{"formula": "Nb3VB8", "sg": "P6/mmm", "case": "spin-orbit: if heavy", "xc": "r2SCAN meta-GGA", "logarithmic mean energy of the phonons that couple in r2SCAN, with any correction for spin-orbit coupling [meV]": 32.4, "London penetration depth without defects in r2SCAN, with any correction for spin-orbit coupling [nm]": 36, "coherence length without defects in r2SCAN, with any correction for spin-orbit coupling [nm]": 59, "spread of the superconducting gap over the Fermi surface in r2SCAN, with any correction for spin-orbit coupling [%]": 54, "product of λ and the phonons' mean square energy in r2SCAN, with any correction for spin-orbit coupling [meV²]": 1409}
{"formula": "rock-salt zirconium nitride", "sg": "Fm-3m, no. 225", "case": "spin-orbit: if heavy", "xc": "r2SCAN meta-GGA", "logarithmic mean energy of the phonons that couple in r2SCAN, with any correction for spin-orbit coupling [meV]": 29.4, "London penetration depth without defects in r2SCAN, with any correction for spin-orbit coupling [nm]": 30, "coherence length without defects in r2SCAN, with any correction for spin-orbit coupling [nm]": 56, "spread of the superconducting gap over the Fermi surface in r2SCAN, with any correction for spin-orbit coupling [%]": 46, "product of λ and the phonons' mean square energy in r2SCAN, with any correction for spin-orbit coupling [meV²]": 1221}